* Cu2MgSiSeTe3 [Cm]: BLYP (remark: doubtful: it includes the strain energy of another functional's geometry) formation energy from the elements -0.37 eV per atom
* Ag4SO4 [I-42m]: DFT-r2SCAN formation energy from the elements -0.72 eV per atom
* CsAgFeCl6 [No. 5]: r²SCAN+U+rVV10 formation energy from the elements -1.14 eV per atom
* Rb2SnTe5 [I4/mcm]: r²SCAN+rVV10 formation energy from the elements -0.66 eV per atom
* SrAlSiH [No. 156]: DFT-r2SCAN formation energy from the elements -0.53 eV per atom
* MoTeSe [No. 186]: r²SCAN+rVV10 formation energy from the elements -0.51 eV per atom
* niobium diarsenide (NbAs2) [No. 12]: PET-OMat-S (machine-learned potential) formation energy from the elements -0.48 eV per atom
* Cs2HgSe2 [No. 55]: AM05 formation energy from the elements -0.88 eV per atom
* YCuOS [No. 166]: DFT-r2SCAN formation energy from the elements -2.28 eV per atom
* Sc6As2PSb3 [No. 12]: DFT-PBEsol formation energy from the elements -1.21 eV per atom
* MgSc2O4 [Pnma]: DFT-r2SCAN formation energy from the elements -3.44 eV per atom
* Pt4Sn5 [No. 194]: DFT-r2SCAN formation energy from the elements -0.54 eV per atom
* Lu2W3O12 [Pbcn]: DFT-r2SCAN formation energy from the elements -2.83 eV per atom
* SrAg2SeTe [No. 156]: r²SCAN-L (remark: doubtful: it includes the strain energy of another functional's geometry) formation energy from the elements -0.89 eV per atom
* AgCu5 [No. 189]: DFT-r2SCAN formation energy from the elements 0.08 eV per atom
* CsAgF3 [No. 140]: DFT-r2SCAN formation energy from the elements -2.09 eV per atom
* CaFe2Ga3 [Cmcm]: DFT-r2SCAN formation energy from the elements -0.27 eV per atom
* bismuth diselenide (BiSe2) [No. 12]: vdW-DF-cx formation energy from the elements -0.30 eV per atom
* CdTaO3F [No. 11]: DFT-r2SCAN formation energy from the elements -2.66 eV per atom
* Sn19Ge4 [No. 217]: DFT-r2SCAN formation energy from the elements 0.10 eV per atom
* Ag3In(PO4)2 [No. 12]: r²SCAN+rVV10 formation energy from the elements -1.70 eV per atom
* tetragonal tungsten bronze Ba3ZrTa4O15: DFT-r2SCAN formation energy from the elements -3.33 eV per atom
* Cs8O3I2 [No. 12]: r²SCAN+rVV10 formation energy from the elements -1.35 eV per atom
* Ba3Ag [No. 62]: DFT-r2SCAN formation energy from the elements -0.13 eV per atom